Calculations on F-43m CdS(110) on I-42d ZnSnP2(110) with r2SCAN+rVV10 with HSE06 band edges yield a valence band offset of CdS with respect to ZnSnP2 of -1.00 eV and a conduction band offset of CdS with respect to ZnSnP2 of -0.610 eV.